Computed values

- TiRhIrCu [Pmmm]: r2SCAN meta-GGA bulk modulus 240 GPa
- Zr2Ni6Si [C2/m]: r2SCAN meta-GGA interband ε2 (0.5 eV) 97, interband ε2 (0.75 eV) 58, interband ε2 (1 eV) 47, interband ε2 (1.25 eV) 37, interband ε2 (1.5 eV) 29, interband ε2 (2 eV) 20